Computed values

compound  space group  system  theory  remark  result
Ag2SiSe3(100) surface  Cmc2_1  6.0 Å thick film  HSE  -  surface electron affinity 3.56 eV
SrTi(PO4)2(20-1) surface  C2/c  outermost layer half a plane of SrO2, subsurface 2 O, from the bulk band edges  HSE  -  surface electron affinity 4.31 eV
orthorhombic FeGaO3(100) surface  -  outermost layer O (out of 3 O), subsurface 2 O (out of 3 O) and Fe2Ga2O3, from the bulk band edges  HSE  -  surface electron affinity 4.39 eV
SrCuSeF(100) surface  P4/nmm  outermost layer SrCuSeF, subsurface SrCuSeF, from the bulk band edges  HSE  -  surface electron affinity 1.62 eV
CsSi(P2O7)F  P21  (100) surface, ending in O over F, O and Si, from the bulk band edges  HSE  -  surface electron affinity 2.01 eV
Ba2Cu2ThS5(001) surface  C2/m  outermost layer S, subsurface Th, from the bulk band edges  r²SCAN  -  surface electron affinity 3.31 eV
BaSe3(001) surface  P-42_1m  outermost layer 2 Se, subsurface Se, from the bulk band edges  HSE  -  surface electron affinity 4.55 eV
ordered Hf0.5Ti0.5Se2(110) surface  Imma  10.3 Å thick film  GGA-PBEsol  -  surface electron affinity 5.31 eV
TiTaO4  I41md  (100) surface, ending in O over TiTaO2, from the bulk band edges  HSE  -  surface electron affinity 3.88 eV
BaSiO3(11-1) surface  C2/c  outermost layer O (out of SiO), subsurface O, Si (out of SiO) and O, from the bulk band edges  HSE  -  surface electron affinity 1.09 eV
InAsS3  -  V(S)^0 center (next to 1 As and 2 In) in a sheet, 20-atom supercell  r²SCAN  doubtful  electron affinity 4.56 eV
CdHg2S3(010) surface  Imm2  12.4 Å thick film  HSE  -  surface electron affinity 4.78 eV
CsTbSiS4  P212121  (001) surface, ending in Cs over S, from the bulk band edges  HSE  4f levels left out  surface electron affinity 0.46 eV
ordered In0.6Al0.4P(010) surface  Cm  4.0 Å thick film  r²SCAN+D4  -  surface electron affinity 3.58 eV
ordered Mg0.5Cd0.25Zn0.25S(101) surface  I-42m  outermost layer half a plane of S, subsurface Mg, from the bulk band edges  HSE  -  surface electron affinity 3.66 eV
LaP2  Cc  (110) surface, ending in half a plane of P over P and LaP, from the bulk band edges  r²SCAN  -  surface electron affinity 3.63 eV
BaBi2O4  C2/m  sheet, 2 layers  rev-vdW-DF2  -  surface electron affinity 1.89 eV
AuIn5Te8(001) surface  C2  outermost layer Te, subsurface AuIn, from the bulk band edges  HSE  -  surface electron affinity 4.85 eV
elpasolite Cs2LiLuCl6(111) surface  -  outermost layer half a plane of Li, subsurface CsCl3, from the bulk band edges  r²SCAN+rVV10  -  surface electron affinity 1.05 eV
Y2AgCuO4  P-6m2  (10-10) surface, ending in AgO2 over 2 Y, from the bulk band edges  HSE  -  surface electron affinity 2.13 eV
Ba2BiScO6(311) surface  Fm-3m  outermost layer half a plane of Bi, subsurface BaO3, from the bulk band edges  r²SCAN  -  surface electron affinity 2.84 eV
ordered Mg0.5Zn0.5Se(11-20) surface  R3m  outermost layer MgZnSe2, subsurface MgZnSe2, from the bulk band edges  r²SCAN+rVV10  -  surface electron affinity 3.95 eV
Hf3ZrS8  R-3m  sheet, 1 layer  rMGGAC  -  surface electron affinity 5.14 eV
Ba2CuF6(311) surface  Cmce  outermost layer F, subsurface 2 F, from the bulk band edges  HSE  -  surface electron affinity 3.03 eV
Ge2Bi2S5  -  freestanding sheet, cell parameters taken from Ge2Bi2Se5  revTPSS  -  electron affinity 5.64 eV
rock-salt PbPo(111) surface  -  outermost layer half a plane of Po, subsurface Pb, from the bulk band edges  r²SCAN+rVV10  -  surface electron affinity 4.39 eV
TiBO3  C2/c  (10-1) surface, ending in O over TiBO, from the bulk band edges  r²SCAN+U  -  surface electron affinity 3.42 eV
BaFe2(PO4)2(001) surface  P1  outermost layer Fe, subsurface O, from the bulk band edges  HSE  -  surface electron affinity 1.88 eV
Tl6TeO6(11-20) surface  R-3  outermost layer Tl, subsurface O, from the bulk band edges  HSE  -  surface electron affinity 2.54 eV
GaGe2Sb(110) surface  I-42d  4.2 Å thick film  DFT-LDA  -  surface electron affinity 4.57 eV
Na3La2(BO3)3(010) surface  Amm2  outermost layer LaB, subsurface O, from the bulk band edges  r²SCAN  -  surface electron affinity -0.35 eV
Ta2Co2AlSb(101) surface  I-42d  outermost layer Co, subsurface TaSb, Co and TaAl, from the bulk band edges  HSE  -  surface electron affinity 3.38 eV